DFT results

Rh8Nb [I4/mmm, no. 139]
functional: DFT (r2SCAN)
cell volume (18 atoms): 254.6 Å³

AlGaSc2N4 [Cm, no. 8]
functional: DFT (r2SCAN)
volume of the conventional unit cell: 163.0 Å³
number of formula units Z: 2

Ni2In-type strontium fluoride
functional: PET-OMat-S (machine-learned potential)
conventional cell volume (6 atoms): 88.84 Å³

Zr4TaC4 [I4/m]
functional: PET-OMAD-S (machine-learned potential)
volume of the conventional unit cell (Z = 2): 246.1 Å³